DFT results

| crystal | space group | method | distance to the next valence band [eV] |
|---|---|---|---|
| Rb2NaP | P63/mmc | r2SCAN+rVV10 | 0.00 |
| C11H18N4S3 | P21 | r2SCAN+rVV10 | 0.00 |
| Y5GaS9 | P-1 | r2SCAN+rVV10 | 0.05 |
| RbLi2YCl6 | R-3 | r2SCAN+rVV10 | 0.00 |